Computed values

## C32H26N2O4 [P-1]
r2SCAN+rVV10 results
principal EFG component Vzz at the N site: -6.26 ×10²¹ V/m²
ηQ(N): 0.03
magnitude of the N quadrupole coupling constant: 3.09 MHz
highest nuclear quadrupole resonance frequency of nitrogen: 2.34 MHz

## Hg3ZnS3Te [R3m]
r2SCAN+rVV10 results
remark: doubtful: the gap is so narrow that the bands may be inverted
hole effective mass (harmonic mean over directions): 0.092 m_e

## C10H12Nd2O14 [P-1]
r2SCAN+rVV10 results
average electron effective mass: 36.00 m_e

## CaNi4O8 [R-3m]
r2SCAN+U+rVV10 results
magnetic moment per atom: 0.00 μ_B/atom

## MgAg2Cd [Fm-3m]
r²SCAN results
absorption cross section per particle volume (C_abs/V) for a small sphere immersed in water, 400 to 700 nm: 18 μm²/μm³
absorption cross section per particle volume (C_abs/V) for a small sphere immersed in water, 700 to 1350 nm: 0.93 μm²/μm³

## BaAg2Sn2 [C2/m]
r²SCAN results
DOS at EF with SOC: 0.35 per eV per atom

## Zn2Ti3O8 [P4332], Cl on O's site, site 24e at 0.11 0.14 0.39
r2SCAN with HSE06 band edges results
remark: further charges may be stable
E(0/+1) - E_VBM: 3.92 eV
E_CBM - E(0/+1): 0.50 eV

## CaSn2O3 [Pnma]
r2SCAN+rVV10 and r2SCAN results
mean polar LO phonon energy: 62 meV